The Si_i defect in N2 Si1 Sr1 (P2_1/c) was studied in DD-RSH-CAM (remark: further charges may be stable), where its (+4/+2) defect level above the top of the valence band equals 1.13 eV, its (+4/+2) defect level below the bottom of the conduction band equals 3.71 eV, its (+2/+1) defect level above the top of the valence band equals 2.63 eV, its (+2/+1) defect level below the bottom of the conduction band equals 2.21 eV, its (+1/0) defect level above the top of the valence band equals 3.06 eV and its (+1/0) defect level below the bottom of the conduction band equals 1.78 eV.
Within r2SCAN+rVV10, KSrP (Pnma) is found to have an average K Bader charge of 0.71 e, an average Sr Bader charge of 1.39 e and an average P Bader charge of -2.11 e.